DFT results

When orthorhombic NaCo2F5 [Cmcm] is calculated with r2SCAN+U, the average atomic basin volume of sodium from Bader analysis is 8.9 Å^3, the average atomic basin volume of cobalt from Bader analysis is 9.7 Å^3 and the average atomic basin volume of fluorine from Bader analysis is 14.7 Å^3.
We ran DFT (r2SCAN) on Sr<sub>4</sub>Zr<sub>4</sub>O<sub>11</sub> [P1] and found that its average atomic basin volume of strontium from Bader analysis is 16.9 Å^3, its average atomic basin volume of zirconium from Bader analysis is 12.9 Å^3 and its average atomic basin volume of oxygen from Bader analysis is 14.5 Å^3.